DFT results

At the SOGGA level, the potassium barium arsenide KBaAs (No. 216) (in the unit cell of KBaSb) shows a shear modulus (Hill average) of 8.19 GPa, a Young's modulus (Hill average) of 19.89 GPa, an elastic constant C11 of 32.16 GPa, an elastic constant C12 of 1.37 GPa and an elastic constant C44 of 5.21 GPa.
According to PET-OMat-S (machine-learned potential), ordered YSc0.5In0.5N2 (No. 5) has a shear modulus (Hill average) of 103.7 GPa, a Young's modulus (Hill average) of 256.1 GPa, a highest zone-centre vibration of the computed cell of 571.0 cm⁻¹, an energy relative to the Pmmm order of -13.47 meV/atom, a Poisson's ratio (Hill average) of 0.235 and a longitudinal speed of sound in a polycrystal of 7.046 km/s.
According to MACE-MPA-0 (machine-learned potential), the barium hafnium zirconium oxide Ba3HfZr2O9 (No. 164) has a shear modulus (Hill average) of 89.07 GPa, a Young's modulus (Hill average) of 223.7 GPa, an elastic constant C11 of 267.8 GPa, an elastic constant C12 of 91.22 GPa, an elastic constant C13 of 98.92 GPa and an elastic constant C33 of 259.7 GPa.
At the DFT-PBEsol level, the Ru-Ni-Cu compound RuNi3Cu4 (No. 115) shows a shear modulus (Hill average) of 71.99 GPa, a Young's modulus (Hill average) of 192.2 GPa, an elastic constant C11 of 246.9 GPa, an elastic constant C12 of 166.9 GPa, an elastic constant C13 of 169.6 GPa and an elastic constant C33 of 236.6 GPa.
According to PET-OMat-S (machine-learned potential), Pb7SSe4Te2 (R-3m) has a shear modulus (Hill average) of 21.75 GPa, a Young's modulus (Hill average) of 55.97 GPa, an elastic constant C11 of 71.28 GPa, an elastic constant C12 of 25.29 GPa, an elastic constant C13 of 35.05 GPa and an elastic constant C33 of 60.65 GPa.
According to PET-OMat-S (machine-learned potential), the vanadium cobalt nickel silicide V2CoNiSi2 (No. 187) (1/1 superlattice) has a shear modulus (Hill average) of 73.40 GPa, a Young's modulus (Hill average) of 196.3 GPa, a highest zone-centre vibration of the computed cell of 385.6 cm⁻¹, a Poisson's ratio (Hill average) of 0.337, a longitudinal speed of sound in a polycrystal of 6.839 km/s and a transverse speed of sound in a polycrystal of 3.390 km/s.
At the DFT-PBEsol level, Sr2LaRuO6 (R-3) (remark: not the ground state) shows a shear modulus (Hill average) of 41.32 GPa, a Young's modulus (Hill average) of 111.8 GPa, an elastic constant C11 of 217.0 GPa, an elastic constant C12 of 110.0 GPa, an elastic constant C13 of 79.80 GPa and an elastic constant C33 of 179.5 GPa.
According to EAM (force field), the Pd-Cu compound PdCu4 (No. 12) has a shear modulus (Hill average) of 29.95 GPa, a Young's modulus (Hill average) of 83.23 GPa, a Poisson's ratio (Hill average) of 0.390, a longitudinal speed of sound in a polycrystal of 4.167 km/s, a transverse speed of sound in a polycrystal of 1.771 km/s and an elastic Debye temperature of 256.5 K.